[r²SCAN, of the electrons alone, at long wavelengths] NaLi2Br3 (Cmc21): refraction index = 1.586, Δn = 0.014
[r²SCAN, of the electrons alone] Cu2AsPS2 (C2221): refraction index = 3.693, Δn = 0.149
[HSE06, of the electrons alone, at long wavelengths] FeTiS (F-43m): refraction index = 4.101, Δn = 0.000
[r²SCAN, of the electrons alone, at long wavelengths] dithallium tritelluride (Pnma): refraction index = 3.936, Δn = 1.233